Computed values

## CoCu2Br4 (I-42m), (101) surface plane, thickness t = 14.8 Å
r²SCAN results
γ_surf: 0.13 J m⁻²

## B2S (I4_1/amd), (105) surface plane
r²SCAN results
γ_surf: 1.45 J m⁻²